First-principles data

rVV10 run on LaHBr2 (P63/mmc) finished: unit cell volume = 204.9 Å³, number of atoms in the cell = 8, volume per atom = 25.61 Å³
SevenNet-0 (machine-learned potential) run on LaSc2O4 (Cmcm) finished: unit cell volume = 361.6 Å³, number of atoms in the cell = 28, volume per atom = 12.91 Å³
DFT (r2SCAN) run on HgZnSn2Bi4 (I-4) finished: unit cell volume (16 atoms) = 585.3 Å³
r²SCAN+rVV10 run on rhombohedral elemental bismuth (R-3m) finished: unit cell volume (hexagonal axes, 6 atoms) = 213.0 Å³, volume per atom = 35.50 Å³